First-principles data

Pt8Ag (space group I4/mmm)
functional: EAM (force field)
cell volume V (18 atoms): 271.0 Å³

In5GaP5As (space group P3m1)
functional: PBEsol+D3
cell volume (Z = 1): 294.2 Å³